Calculated properties

r2SCAN+rVV10 run on ScCr2As3 in R3m finished: cell volume V (hexagonal axes, 18 atoms) = 320.0 Å³, volume per atom = 17.78 Å³
PBEsol run on YTi3 in P63/mmc finished: cell volume V (8 atoms) = 159.4 Å³
PBEsol run on Ge3S2BrCl in Cm finished: volume of the conventional unit cell = 335.5 Å³, number of formula units Z = 2
PBEsol run on V3W3Mo2 in Immm finished: cell volume = 231.5 Å³, number of atoms in the cell = 16
vdW-DF3-opt1 run on Ti2GeC in R-3m finished: unit cell volume (hexagonal axes) = 158.4 Å³, number of formula units Z = 3
r2SCAN run on Ag2BiZn2AlTe2O12 in I4_1/acd finished: cell volume V = 2029 Å³, number of formula units Z = 8
PET-OMat-S (machine-learned potential) run on B2 NiAl finished: conventional cell volume = 24.03 Å³, number of atoms in the cell = 2, volume per atom = 12.02 Å³
SevenNet-l3i5 (machine-learned potential) run on HfNbCr2Al2C2 in P3m1 finished: unit-cell volume = 109.3 Å³, number of atoms in the cell = 8